Mo3Rh5 in Amm2, orthorhombic
functional: r2SCAN
convex hull distance ΔE_hull: 23 meV atom⁻¹
crystal binding energy relative to isolated atoms: 5.73 eV atom⁻¹
total density of states (TDOS) at EF: 0.82 per eV per atom
unenhanced Sommerfeld coefficient γ: 15.44 mJ/(mol K²)
D_calc: 11.69 g/cm3

Mg3Rh3In in R-3m
functional: r2SCAN
convex hull distance ΔE_hull: 8 meV atom⁻¹
crystal binding energy relative to isolated atoms: 3.93 eV atom⁻¹
total density of states (TDOS) at EF: 0.29 per eV per atom
unenhanced Sommerfeld coefficient γ: 4.76 mJ/(mol K²)
D_calc: 6.87 g/cm3

Mn2Pd8Sn in C2/m
functional: r2SCAN
convex hull distance ΔE_hull: 19 meV atom⁻¹
crystal binding energy relative to isolated atoms: 4.28 eV atom⁻¹
total density of states (TDOS) at EF: 0.34 per eV per atom
unenhanced Sommerfeld coefficient γ: 8.8 mJ/(mol K²)
D_calc: 10.65 g/cm3
heat of formation with spin-orbit effects included: -0.415 eV atom⁻¹

Ca3IrGa3 in C2/m, monoclinic
functional: r2SCAN
convex hull distance ΔE_hull: 36 meV atom⁻¹
crystal binding energy relative to isolated atoms: 3.72 eV atom⁻¹
total density of states (TDOS) at EF: 0.63 per eV per atom
unenhanced Sommerfeld coefficient γ: 10.50 mJ/(mol K²)
D_calc: 5.30 g/cm3
heat of formation with spin-orbit effects included: -0.586 eV atom⁻¹

Mg2PdIn in P4/mmm
functional: r2SCAN
convex hull distance ΔE_hull: 0.0 meV atom⁻¹
crystal binding energy relative to isolated atoms: 2.94 eV atom⁻¹
total density of states (TDOS) at EF: 0.25 per eV per atom
unenhanced Sommerfeld coefficient γ: 2.36 mJ/(mol K²)
D_calc: 5.90 g/cm3

Ti3PdZn4 in Pmmn
functional: r2SCAN
convex hull distance ΔE_hull: 97 meV atom⁻¹
crystal binding energy relative to isolated atoms: 3.28 eV atom⁻¹
total density of states (TDOS) at EF: 0.50 per eV per atom
unenhanced Sommerfeld coefficient γ: 9.44 mJ/(mol K²)
D_calc: 7.07 g/cm3

Sc4Ni2Pd in R-3m, rhombohedral
functional: r2SCAN
convex hull distance ΔE_hull: 68 meV atom⁻¹
crystal binding energy relative to isolated atoms: 4.70 eV atom⁻¹
total density of states (TDOS) at EF: 0.71 per eV per atom
unenhanced Sommerfeld coefficient γ: 11.83 mJ/(mol K²)
D_calc: 5.30 g/cm3

Ba4AgAuI2 in P2/m, monoclinic
functional: r²SCAN+rVV10
convex hull distance ΔE_hull: 10 meV atom⁻¹
crystal binding energy relative to isolated atoms: 3.40 eV atom⁻¹
total density of states (TDOS) at EF: 0.22 per eV per atom
unenhanced Sommerfeld coefficient γ: 4.24 mJ/(mol K²)
D_calc: 5.56 g/cm3
heat of formation with spin-orbit effects included: -1.047 eV atom⁻¹

SrSc2In9 in P4/mmm, tetragonal
functional: r2SCAN
convex hull distance ΔE_hull: 43 meV atom⁻¹
crystal binding energy relative to isolated atoms: 3.00 eV atom⁻¹
total density of states (TDOS) at EF: 0.50 per eV per atom
unenhanced Sommerfeld coefficient γ: 14.0 mJ/(mol K²)
D_calc: 6.88 g/cm3

ScMoAl in Amm2, orthorhombic
functional: r2SCAN
convex hull distance ΔE_hull: 45 meV atom⁻¹
crystal binding energy relative to isolated atoms: 4.72 eV atom⁻¹
total density of states (TDOS) at EF: 0.70 per eV per atom
unenhanced Sommerfeld coefficient γ: 4.95 mJ/(mol K²)
D_calc: 5.17 g/cm3

ScMgPdSn in F-43m, cubic
functional: r2SCAN
convex hull distance ΔE_hull: 95 meV atom⁻¹
crystal binding energy relative to isolated atoms: 3.89 eV atom⁻¹
total density of states (TDOS) at EF: 0.35 per eV per atom
unenhanced Sommerfeld coefficient γ: 3.32 mJ/(mol K²)
D_calc: 6.32 g/cm3
heat of formation with spin-orbit effects included: -0.611 eV atom⁻¹

La2Cu3Ga2 in C2/m
functional: r2SCAN
convex hull distance ΔE_hull: 69 meV atom⁻¹
crystal binding energy relative to isolated atoms: 3.98 eV atom⁻¹
total density of states (TDOS) at EF: 0.73 per eV per atom
unenhanced Sommerfeld coefficient γ: 12.11 mJ/(mol K²)
D_calc: 6.87 g/cm3

Ba2CuZnO2Se2 in P3m1, trigonal
functional: r2SCAN
convex hull distance ΔE_hull: 95 meV atom⁻¹
crystal binding energy relative to isolated atoms: 4.26 eV atom⁻¹
total density of states (TDOS) at EF: 0.38 per eV per atom
unenhanced Sommerfeld coefficient γ: 7.20 mJ/(mol K²)
D_calc: 5.45 g/cm3

Pa2ScB6C3 in P6/mmm, hexagonal
functional: r2SCAN
convex hull distance ΔE_hull: 0.0 meV atom⁻¹
crystal binding energy relative to isolated atoms: 7.06 eV atom⁻¹
total density of states (TDOS) at EF: 0.48 per eV per atom
unenhanced Sommerfeld coefficient γ: 13.4 mJ/(mol K²)
D_calc: 7.90 g/cm3
heat of formation with spin-orbit effects included: -0.665 eV atom⁻¹

La2Ru2Al in Immm
functional: r2SCAN
convex hull distance ΔE_hull: 76 meV atom⁻¹
crystal binding energy relative to isolated atoms: 5.21 eV atom⁻¹
total density of states (TDOS) at EF: 0.55 per eV per atom
unenhanced Sommerfeld coefficient γ: 6.45 mJ/(mol K²)
D_calc: 7.67 g/cm3

LiSr2RuO6 in P21/c, monoclinic
functional: r2SCAN
convex hull distance ΔE_hull: 11 meV atom⁻¹
crystal binding energy relative to isolated atoms: 4.92 eV atom⁻¹
total density of states (TDOS) at EF: 0.38 per eV per atom
unenhanced Sommerfeld coefficient γ: 8.8 mJ/(mol K²)
D_calc: 5.29 g/cm3

Zr7Co2Se2 in Imm2, orthorhombic
functional: r2SCAN
convex hull distance ΔE_hull: 9 meV atom⁻¹
crystal binding energy relative to isolated atoms: 5.63 eV atom⁻¹
total density of states (TDOS) at EF: 0.90 per eV per atom
unenhanced Sommerfeld coefficient γ: 23.4 mJ/(mol K²)
D_calc: 7.05 g/cm3

La2MnSi in Amm2, orthorhombic
functional: r2SCAN
convex hull distance ΔE_hull: 27 meV atom⁻¹
crystal binding energy relative to isolated atoms: 4.37 eV atom⁻¹
total density of states (TDOS) at EF: 0.76 per eV per atom
unenhanced Sommerfeld coefficient γ: 7.16 mJ/(mol K²)
D_calc: 5.45 g/cm3

Nb4SnC2S in P-6m2, hexagonal
functional: r2SCAN
convex hull distance ΔE_hull: 0.0 meV atom⁻¹
crystal binding energy relative to isolated atoms: 6.62 eV atom⁻¹
total density of states (TDOS) at EF: 0.38 per eV per atom
unenhanced Sommerfeld coefficient γ: 7.12 mJ/(mol K²)
D_calc: 7.62 g/cm3
heat of formation with spin-orbit effects included: -0.722 eV atom⁻¹

ZnGa5Al6 in C2/m, monoclinic
functional: r2SCAN
convex hull distance ΔE_hull: 82 meV atom⁻¹
crystal binding energy relative to isolated atoms: 3.02 eV atom⁻¹
total density of states (TDOS) at EF: 0.36 per eV per atom
unenhanced Sommerfeld coefficient γ: 10.1 mJ/(mol K²)
D_calc: 4.89 g/cm3

La5NiAg4 in P4/mmm, tetragonal
functional: r2SCAN
convex hull distance ΔE_hull: 33 meV atom⁻¹
crystal binding energy relative to isolated atoms: 3.81 eV atom⁻¹
total density of states (TDOS) at EF: 0.87 per eV per atom
unenhanced Sommerfeld coefficient γ: 20.6 mJ/(mol K²)
D_calc: 7.42 g/cm3

Ti2CuSb3 in P-4m2, tetragonal
functional: r2SCAN
convex hull distance ΔE_hull: 71 meV atom⁻¹
crystal binding energy relative to isolated atoms: 3.81 eV atom⁻¹
total density of states (TDOS) at EF: 0.61 per eV per atom
unenhanced Sommerfeld coefficient γ: 8.64 mJ/(mol K²)
D_calc: 7.35 g/cm3
heat of formation with spin-orbit effects included: -0.325 eV atom⁻¹

Ca2Ni3P4 in P-4m2, tetragonal
functional: r2SCAN
convex hull distance ΔE_hull: 22 meV atom⁻¹
crystal binding energy relative to isolated atoms: 4.43 eV atom⁻¹
total density of states (TDOS) at EF: 0.45 per eV per atom
unenhanced Sommerfeld coefficient γ: 9.45 mJ/(mol K²)
D_calc: 4.58 g/cm3

Sc5Cu4Ag in P4/mmm, tetragonal
functional: r2SCAN
convex hull distance ΔE_hull: 2 meV atom⁻¹
crystal binding energy relative to isolated atoms: 4.13 eV atom⁻¹
total density of states (TDOS) at EF: 0.64 per eV per atom
unenhanced Sommerfeld coefficient γ: 15.1 mJ/(mol K²)
D_calc: 5.56 g/cm3

La3Rh7B2 in I4/mmm
functional: r2SCAN
convex hull distance ΔE_hull: 72 meV atom⁻¹
crystal binding energy relative to isolated atoms: 5.86 eV atom⁻¹
total density of states (TDOS) at EF: 0.68 per eV per atom
unenhanced Sommerfeld coefficient γ: 19.2 mJ/(mol K²)
D_calc: 9.47 g/cm3

Ni3Pt2Sn4 in P3m1, trigonal
functional: r2SCAN
convex hull distance ΔE_hull: 39 meV atom⁻¹
crystal binding energy relative to isolated atoms: 4.61 eV atom⁻¹
total density of states (TDOS) at EF: 0.43 per eV per atom
unenhanced Sommerfeld coefficient γ: 9.00 mJ/(mol K²)
D_calc: 11.02 g/cm3
heat of formation with spin-orbit effects included: -0.336 eV atom⁻¹

BaYCu2Ge2 in P-3m1, trigonal
functional: r2SCAN
convex hull distance ΔE_hull: 15 meV atom⁻¹
crystal binding energy relative to isolated atoms: 4.22 eV atom⁻¹
total density of states (TDOS) at EF: 0.46 per eV per atom
unenhanced Sommerfeld coefficient γ: 6.48 mJ/(mol K²)
D_calc: 6.22 g/cm3

Ca2Ga2Si in C2/m, monoclinic
functional: r2SCAN
convex hull distance ΔE_hull: 53 meV atom⁻¹
crystal binding energy relative to isolated atoms: 3.46 eV atom⁻¹
total density of states (TDOS) at EF: 0.23 per eV per atom
unenhanced Sommerfeld coefficient γ: 2.70 mJ/(mol K²)
D_calc: 3.54 g/cm3

Ti5Ru3 in P4/mmm, tetragonal
functional: r2SCAN
convex hull distance ΔE_hull: 8 meV atom⁻¹
crystal binding energy relative to isolated atoms: 5.93 eV atom⁻¹
total density of states (TDOS) at EF: 0.65 per eV per atom
unenhanced Sommerfeld coefficient γ: 12.32 mJ/(mol K²)
D_calc: 7.53 g/cm3

E-phase Mg3Cr2Al18
functional: r2SCAN
convex hull distance ΔE_hull: 0.0 meV atom⁻¹
crystal binding energy relative to isolated atoms: 3.43 eV atom⁻¹
total density of states (TDOS) at EF: 0.31 per eV per atom
unenhanced Sommerfeld coefficient γ: 17.0 mJ/(mol K²)
D_calc: 2.94 g/cm3
measured: density = 2.8 g/cm³ (experimental, not X-ray)

Sc3Ag in Imma, orthorhombic
functional: r2SCAN
convex hull distance ΔE_hull: 16 meV atom⁻¹
crystal binding energy relative to isolated atoms: 3.87 eV atom⁻¹
total density of states (TDOS) at EF: 0.35 per eV per atom
unenhanced Sommerfeld coefficient γ: 3.28 mJ/(mol K²)
D_calc: 4.53 g/cm3

VCuAl in P4/nmm, tetragonal
functional: r2SCAN
convex hull distance ΔE_hull: 51 meV atom⁻¹
crystal binding energy relative to isolated atoms: 4.27 eV atom⁻¹
total density of states (TDOS) at EF: 0.50 per eV per atom
unenhanced Sommerfeld coefficient γ: 3.54 mJ/(mol K²)
D_calc: 5.92 g/cm3